{"formula": "orthorhombic LaRe₄Ge₂", "sg": "Cmmm", "xc": "r2SCAN, quasi-harmonic to first order", "mean linear thermal expansion at 300 K by r2SCAN [10⁻⁶/K]": 5.5, "mean linear thermal expansion from 300 to 1000 K by r2SCAN [10⁻⁶/K]": 5.6, "mean Grüneisen parameter at 300 K by r2SCAN": 1.23, "thermal pressure coefficient at 300 K by r2SCAN [MPa/K]": 2.69}
{"formula": "cubic ErGa₃", "sg": "Pm3̄m", "xc": "r2SCAN, quasi-harmonic to first order", "mean linear thermal expansion at 300 K by r2SCAN [10⁻⁶/K]": 18.4, "mean Grüneisen parameter at 300 K by r2SCAN": 1.89, "thermal pressure coefficient at 300 K by r2SCAN [MPa/K]": 4.13}